r2SCAN run on K2Pd3F12 (P-1) finished: volume of the conventional unit cell (Z = 1) = 242.8 Å³
r2SCAN+rVV10 run on Cs2TiSe4 (C2/m) finished: unit cell volume (28 atoms) = 1011 Å³
r2SCAN run on FeAlGe (I4mm) finished: conventional cell volume (Z = 2) = 78.60 Å³, volume per atom = 13.10 Å³
PET-OMat-S (machine-learned potential) run on LuNi2Si2 (I4/mmm) finished: unit-cell volume (Z = 2) = 144.8 Å³, volume per atom = 14.48 Å³
r2SCAN run on La4Pd3O8 (I4/mmm) finished: conventional cell volume = 440.4 Å³, number of atoms in the cell = 30
r2SCAN run on TlNO3-III (Pnma) finished: cell volume V = 602.4 Å³, number of atoms in the cell = 40
MACE-MPA-0 (machine-learned potential) run on NiPdSi2 (P21) finished: unit cell volume = 101.5 Å³, number of atoms in the cell = 8
r2SCAN run on Cu2SbTe (P-6m2) finished: volume of the unit cell (4 atoms) = 79.80 Å³, volume per atom = 19.95 Å³
r2SCAN run on Zr7ReO16 (P1) finished: volume of the conventional unit cell (24 atoms) = 275.3 Å³
PET-MAD-S 1.6 (machine-learned potential) run on γ-CsPbI3 finished: cell volume = 922.1 Å³, number of atoms in the cell = 20, volume per atom = 46.10 Å³
PBEsol run on In6MoO12 (R-3) finished: volume of the unit cell (hexagonal axes) = 701.8 Å³, number of formula units Z = 3
MACE-MPA-0 (machine-learned potential) run on Ge3SnSi2N8 (Pm) finished: volume of the conventional unit cell = 176.4 Å³, number of formula units Z = 1
r2SCAN run on ZrCdCu (P-6m2) finished: unit cell volume (Z = 1) = 53.65 Å³
vdW-DF-cx run on SiSe2 (Ibam) finished: unit cell volume = 335.6 Å³, number of formula units Z = 4
r2SCANh run on AlWO4 (C2/m) finished: cell volume V (24 atoms) = 276.5 Å³
rev-vdW-DF2 run on Au2AlGaS4 (I222) finished: cell volume (16 atoms) = 346.2 Å³, volume per atom = 21.64 Å³